Computed values

At the r2SCAN level, Na2Zn2TeO6 (space group C2/m, #12) shows an elastic constant C46 of -2.6 GPa.

At the r2SCAN+rVV10 level, Cu2ZnSnTe3Se (space group Cm, #8) shows an elastic constant C11 of 94.4 GPa, an elastic constant C12 of 28.2 GPa, an elastic constant C13 of 47.4 GPa, an elastic constant C22 of 97.2 GPa, an elastic constant C23 of 47.0 GPa and an elastic constant C33 of 78.2 GPa.

At the r2SCAN+U level, GdMo16O44 (space group P1, #1) shows an elastic constant C24 of -3.5 GPa, an elastic constant C25 of 0.0 GPa, an elastic constant C26 of 2.1 GPa, an elastic constant C34 of -0.7 GPa, an elastic constant C35 of 1.4 GPa and an elastic constant C36 of 2.3 GPa.

At the r2SCAN level, AlP3O9 (space group Cc, #9) shows an elastic constant C11 of 162 GPa, an elastic constant C12 of 44.0 GPa, an elastic constant C13 of 19.1 GPa, an elastic constant C22 of 174 GPa, an elastic constant C23 of 48.0 GPa and an elastic constant C33 of 137 GPa.

According to r2SCAN+rVV10, C14H13NO4 (space group Pc, #7) has an elastic constant C44 of 3.9 GPa, an elastic constant C55 of 6.2 GPa, an elastic constant C66 of 8.5 GPa, an elastic constant C15 of 1.1 GPa, an elastic constant C25 of 0.5 GPa and an elastic constant C35 of 1.1 GPa.

At the r2SCAN level, Ba3CaTa2O9 (space group P-3m1) shows an elastic constant C11 of 248 GPa, an elastic constant C12 of 81.1 GPa, an elastic constant C13 of 84.9 GPa, an elastic constant C33 of 229 GPa, an elastic constant C44 of 87.1 GPa and an elastic constant C14 of -10.0 GPa.

At the r2SCAN+rVV10 level, ZnC4N2S4O8F12 (space group P21/c, #14) shows an elastic constant C11 of 34.2 GPa, an elastic constant C12 of 9.0 GPa, an elastic constant C13 of 4.9 GPa, an elastic constant C22 of 39.8 GPa, an elastic constant C23 of 4.8 GPa and an elastic constant C33 of 31.8 GPa.

At the r2SCAN level, Mg4Ag3Ga (space group P4/mmm) shows an elastic constant C11 of 80.1 GPa, an elastic constant C12 of 60.9 GPa, an elastic constant C13 of 59.5 GPa, an elastic constant C33 of 77.3 GPa, an elastic constant C44 of 53.6 GPa and an elastic constant C66 of 46.1 GPa.